DFT results

| compound | symmetry | theory | remark | magnetic moment per formula unit [μB] |
|---|---|---|---|---|
| Co<sub>4</sub>Ni<sub>3</sub>Pd | P-6m2, #187 | OFR2 | another spin order may be lower | 9.27 |
| EuCuScSeS2 | Cmcm | r²SCAN | - | 7.00 |